Computed values

* B19 TiAu (#51): r2SCAN meta-GGA volume of the unit cell (Z = 2) 67.44 Å³
* AgCu2MnSe4 (#42): MACE-MPA-0 (machine-learned potential) unit-cell volume 737.5 Å³, number of atoms in the cell 32